r2SCAN meta-GGA predicts that a random solid solution of Ru0.125Zn0.875O in P63mc has a calculated density of 6.03 g/cm³.